Calculated properties

r2SCAN+rVV10 gives BTe [#166] (T/K = 300) a cubic forces at classical thermal displacements percent of harmonic of 14, a four phonon percent of heat carrying phonons scattering of 4 and a tunnelling percent of conductivity of 0.00.